Calculated properties

When GeNb4Te8 in Imm2 is calculated with DFT (r2SCAN), the largest local moment is 0.06 μB, the volume magnetization μ0M is 0.01 T, the absolute spin polarisation at the Fermi level is 47 % and the FM stabilisation energy against the most favourable competing order is 69 meV per magnetic atom.